V6W5Al (Cmmm) by r²SCAN -> (ρλ)_max (worst transport axis) 14.6 ×10⁻¹⁶ Ω m²
Li4MnFeO6 (C2) by r2SCAN+U -> largest magnetic moment from the spin density integrated over an atomic sphere 3.34 μ_B
RbMnThS3 (Cmcm) by HSE -> theoretical bandgap Eg for a single spin orientation 3.00 eV
F4HgPb (I4/mcm, No. 140) by r2SCAN with spin–orbit coupling -> bandgap (r2SCAN, SOC included) 2.33 eV
B2Rh2Sr(001) slab (Fddd, No. 70), Rh termination above SrB2 by r²SCAN -> surface energy σ 1.84 J m⁻²
TaW3 (P2/m, No. 10) by r2SCAN+D3(BJ)-ATM -> electronic density of states near the Fermi level (within about 0.2 eV) 0.320 states/eV per atom, average Fermi velocity 7.843 10⁵ m/s, direction-averaged Drude plasma frequency 6.491 eV, direction-averaged ρλ 11.06 10⁻¹⁶ Ω m²
RbSc(SO4)2 (P-3m1) by r²SCAN -> average Bader charge of Rb 0.92 e, average Bader charge of Sc 2.24 e, average Bader charge of S 4.14 e, average Bader charge of O -1.43 e
CPdV2 (R-3m, No. 166) by r²SCAN -> B0 219 GPa
AgGaIn4Se8 (P-42m, No. 111) by HSE -> theoretical VBM–CBM gap 1.29 eV
orthorhombic N5Ta3, on the r2SCAN structure by TASK -> theoretical VBM–CBM gap 1.99 eV
CaLaPd6 (P-6m2) by r²SCAN -> C11 145 GPa, C12 82.5 GPa, C13 82.3 GPa, C33 180 GPa, C44 28.7 GPa
O2Sc2Se (P-3m1, No. 164) by rVV10 -> theoretical Eg (direct) 1.974 eV
anti-Ruddlesden-Popper Ba4OSb2 (I4/mmm, No. 139) by r2SCAN+rVV10 (remark: has imaginary modes) -> most negative phonon frequency -81 cm^-1, ω_max 362 cm^-1, ωLO,max at Γ 260 cm^-1
Ca2Mn12P7 (P-6) by r²SCAN -> dNN(Mn–P) 2.33 angstrom, dNN(Ca–P) 2.94 angstrom
In2NiTb(041) slab (Cmcm, No. 63), no spin by r2SCAN+rVV10 -> surface energy σ 1.38 J m⁻²
C20H28N4NiO14 (P-1, No. 2) by r2SCAN+rVV10 -> spontaneous magnetization 0.041 T